Simulation summary

At the r²SCAN+rVV10 level, MgSe$_{2}$Sr (R-3m) shows a convex hull distance ΔE$_{hull}$ of 56 meV atom⁻¹, a cohesive energy of the solid of 4.17 eV per atom and a ρ$_{calc}$ of 4.47 g/cm³.